First-principles data

We ran RPBE on epsilon-TiH2 in I4/mmm and found that its ρ0λ within the basal plane is 15.95 10⁻¹⁶ Ω m² and its ρ0 × λ (∥ c) is 14.37 10⁻¹⁶ Ω m².

We ran r2SCAN on HfNbC2 in R-3m and found that its ρ0λ within the basal plane is 10.99 10⁻¹⁶ Ω m² and its ρ0 × λ (∥ c) is 9.951 10⁻¹⁶ Ω m².

We ran PBEsol on alpha-Zr in P63/mmc (ε_biax = +2% in the (0001) plane) and found that its ρ0λ within the basal plane is 15.08 10⁻¹⁶ Ω m², its ρ0 × λ (∥ c) is 11.10 10⁻¹⁶ Ω m², its E(ε) − E(0) is 8.748 meV per atom and its average in-plane normal stress (+ tensile, − compressive) is 2.979 GPa.

We ran PW91 on face-centered cubic Au (ε_biax = +2% in the (001) plane) and found that its ρ0λ within the basal plane is 8.686 10⁻¹⁶ Ω m², its ρ0 × λ (∥ c) is 8.880 10⁻¹⁶ Ω m² and its average in-plane normal stress (+ tensile, − compressive) is 0.424 GPa.